First-principles data

Calculations on TaMoRuPt [Ama2, no. 40] with HSEsol+SOC yield a unit cell volume (Z = 4) of 242.2 Å³.

With r2SCAN+rVV10, we obtain for CsPtO2 [Cmcm, no. 63] a unit cell volume of 381.0 Å³, a number of formula units Z of 4 and a volume per atom of 23.81 Å³.